Computed values

Crystal & Space group & Method & Result \\
\hline
AgAl$_{6}$Cu$_{3}$Sc$_{2}$ & P$\bar{6}$m2, No. 187 & PET-OMAD-S (machine-learned potential) & unit cell volume 192.2 Å³; number of atoms in the cell 12 \\
Cd$_{2}$MgTe$_{8}$Zn$_{5}$ & P3m1, No. 156 & r²SCAN & cell volume 493.4 Å³; number of formula units Z 1 \\